| Compound | Space group | Method | Result | lab value |
|---|---|---|---|---|
| Ca3YCu3O6Cl2 | I4mm | r2SCAN+rVV10 | shear modulus 51 GPa; elastic modulus 131 GPa | - |
| Cu2SnS3 | Cc | DFT-r2SCAN | shear modulus 29.5 GPa; elastic modulus 78.1 GPa; negative ratio of transverse to axial strain 0.33; density 4.74 g/cm^3; bulk modulus under hydrostatic loading 74.7 GPa; universal anisotropy index A^U 0.92 | density 4.708 g/cm³ (monoclinic, single crystal, X-ray density) |
| KSrPS4 | Pnma | r2SCAN+rVV10 | shear modulus 7.0 GPa; elastic modulus 19.0 GPa; negative ratio of transverse to axial strain 0.36; density 2.63 g/cm^3; bulk modulus under hydrostatic loading 22.6 GPa; universal anisotropy index A^U 8.9 | - |
| Y3Se4 | C2/m | r2SCAN+rVV10 | shear modulus 35.0 GPa; elastic modulus 85.8 GPa; negative ratio of transverse to axial strain 0.23; density 5.14 g/cm^3; bulk modulus under hydrostatic loading 51.3 GPa; universal anisotropy index A^U 0.78 | - |
| La3Ni2Ir7 | R-3m | DFT-r2SCAN | shear modulus 63.2 GPa; elastic modulus 171 GPa; negative ratio of transverse to axial strain 0.35; density 14.7 g/cm^3; bulk modulus under hydrostatic loading 196 GPa; universal anisotropy index A^U 0.46 | - |
| rock-salt TiN | Fm-3m | DFT-PBEsol | shear modulus 203 GPa; elastic modulus 497 GPa | shear modulus 210 GPa (polycrystal, 298 K), Young's modulus 343 GPa |
| Pd5SnSe2 | I4/mmm | r2SCAN+rVV10 | shear modulus 35.5 GPa; elastic modulus 89.5 GPa; negative ratio of transverse to axial strain 0.26; density 9.32 g/cm^3; bulk modulus under hydrostatic loading 55.7 GPa; universal anisotropy index A^U 1.0 | - |
| PdInSn | F-43m | DFT-r2SCAN | shear modulus 29.6 GPa; elastic modulus 79.8 GPa; negative ratio of transverse to axial strain 0.35; density 8.52 g/cm^3; bulk modulus under hydrostatic loading 88.8 GPa; universal anisotropy index A^U 0.03 | - |
| ordered Hf0.5Zr0.5O2 | P21/c | DFT-r2SCAN | shear modulus 97 GPa; elastic modulus 251 GPa | - |
| Ti3SiC | Cmcm | DFT-r2SCAN | shear modulus 114 GPa; elastic modulus 280 GPa; negative ratio of transverse to axial strain 0.23; density 4.51 g/cm^3; bulk modulus under hydrostatic loading 172 GPa; universal anisotropy index A^U 0.58 | - |
| C6H10N3O11P2Tb | C2/c | r2SCAN+rVV10 | shear modulus 16.4 GPa; elastic modulus 42.5 GPa; negative ratio of transverse to axial strain 0.29; density 2.55 g/cm^3; bulk modulus under hydrostatic loading 32.7 GPa; universal anisotropy index A^U 3.7 | - |
| RhPdP | P4/nmm | DFT-r2SCAN | shear modulus 60.1 GPa; elastic modulus 162 GPa; negative ratio of transverse to axial strain 0.35; density 9.25 g/cm^3; bulk modulus under hydrostatic loading 179 GPa; universal anisotropy index A^U 1.3 | - |
| ordered Hf0.5Ti0.5N | R-3m | DFT-r2SCAN | shear modulus 178 GPa; elastic modulus 439 GPa | - |
| NbMnGe | P-62m | DFT-r2SCAN | shear modulus 90.3 GPa; elastic modulus 226 GPa; negative ratio of transverse to axial strain 0.25; density 7.93 g/cm^3; bulk modulus under hydrostatic loading 153 GPa; universal anisotropy index A^U 0.43 | - |
| ZnCr2VO6 | P1 | r2SCAN+U | shear modulus 94.1 GPa; elastic modulus 246 GPa; negative ratio of transverse to axial strain 0.31; density 5.30 g/cm^3; bulk modulus under hydrostatic loading 208 GPa; universal anisotropy index A^U 0.08 | - |
| ScPd6In | P4/mmm | DFT-r2SCAN | shear modulus 51.0 GPa; elastic modulus 138 GPa; negative ratio of transverse to axial strain 0.36; density 10.5 g/cm^3; bulk modulus under hydrostatic loading 160 GPa; universal anisotropy index A^U 1.6 | - |
| Mn2CrV3(PO4)6 | P1 | r2SCAN+U | shear modulus 60.9 GPa; elastic modulus 160 GPa; negative ratio of transverse to axial strain 0.31; density 3.37 g/cm^3; bulk modulus under hydrostatic loading 144 GPa; universal anisotropy index A^U 0.11 | - |
| Y3RhPd2Sn3 | P-62m | DFT-r2SCAN | shear modulus 42.6 GPa; elastic modulus 113 GPa; negative ratio of transverse to axial strain 0.32; density 8.09 g/cm^3; bulk modulus under hydrostatic loading 106 GPa; universal anisotropy index A^U 1.8 | - |
| K2FeF4 | I4/mmm | r2SCAN+U | shear modulus 20.7 GPa; elastic modulus 54.5 GPa; negative ratio of transverse to axial strain 0.31; density 3.11 g/cm^3; bulk modulus under hydrostatic loading 48.5 GPa; universal anisotropy index A^U 0.93 | - |
| Sc3HfZr4N8 | R-3m | DFT-r2SCAN | shear modulus 176 GPa; elastic modulus 427 GPa; negative ratio of transverse to axial strain 0.21; density 7.00 g/cm^3; bulk modulus under hydrostatic loading 246 GPa; universal anisotropy index A^U 0.05 | - |
| MoNi5Cu2 | I4/mmm | DFT-r2SCAN | shear modulus 86 GPa; elastic modulus 229 GPa | - |
| TlBiO2 | C2/c | r2SCAN+rVV10 | shear modulus 14.7 GPa; elastic modulus 37.2 GPa; negative ratio of transverse to axial strain 0.27; density 9.05 g/cm^3; bulk modulus under hydrostatic loading 20.9 GPa; universal anisotropy index A^U 5.2 | - |
| La5Zn | P4/mmm | DFT-r2SCAN | shear modulus 17.3 GPa; elastic modulus 43.2 GPa; negative ratio of transverse to axial strain 0.25; density 6.10 g/cm^3; bulk modulus under hydrostatic loading 29.0 GPa; universal anisotropy index A^U 1.9 | - |
| Ti4SnC2P | P-6m2 | DFT-r2SCAN | shear modulus 116 GPa; elastic modulus 283 GPa; negative ratio of transverse to axial strain 0.21; density 5.51 g/cm^3; bulk modulus under hydrostatic loading 165 GPa; universal anisotropy index A^U 0.02 | - |